| formula | space group | method | calculated lowest direct band-gap energy E_dir [eV] |
|---|---|---|---|
| Zn2MgCdTe4 | I-4 | HISS | 2.611 |